Computed values

According to MACE-MPA-0 (machine-learned potential), LaGaSi (Pmmm) has a volume of the unit cell of 134.9 Å³ and a number of atoms in the cell of 6.
According to MACE-MPA-0 (machine-learned potential), WMoSiGe3 (Cm) has a volume of the unit cell of 180.0 Å³ and a number of formula units Z of 2.
According to DFT-PBE, RbAgBr2 (P-3m1) has a volume of the unit cell of 129.8 Å³ and a number of atoms in the cell of 4.
At the DFT-PBE level, c-Si shows a volume of the unit cell (8 atoms) of 163.5 Å³.